Calculated properties

| formula | space group | method | width of the energy range where the principal components of Re ε differ in sign [eV] | average interband contribution to Im(ε) in the 800–2500 nm range |
|---|---|---|---|---|
| Pd<sub>3</sub>Zn<sub>2</sub>Al | P-3m1, #164 | DFT (r2SCAN) | 0.00 | 8.2 |
| Ir<sub>2</sub>CuZn | C2/m, #12 | DFT (r2SCAN) | 0.00 | 37 |
| Ir<sub>2</sub>SnSi<sub>2</sub> | I4/mmm, #139 | DFT (r2SCAN) | 0.00 | 41 |
| ordered Ta<sub>0.5</sub>Nb<sub>0.5</sub>Mo<sub>7</sub> | Cmmm, #65 | DFT (r2SCAN) | 0.00 | 28 |